rhombohedral perovskite LaCrO3 by r2SCAN+U → average electron effective mass 1.00 m0
MgYNO (space group Pca21) by mBJ → average electron effective mass 0.40 m0
WSeS (space group P-3m1) by r2SCAN+rVV10 → average electron effective mass 0.57 m0
AgAsS2 (space group C2/c) by r²SCAN → average electron effective mass 0.37 m0
NaYAt4 (space group P2/m) by r2SCAN+rVV10 → average electron effective mass 0.89 m0
FrLiCm2O4 (space group Cmcm) by r²SCAN → average electron effective mass 0.76 m0
RaGeN2 (space group Cmce) by r²SCAN → average electron effective mass 0.25 m0
In3GaSe4 (space group Cm) by r2SCAN+rVV10 → average electron effective mass 0.12 m0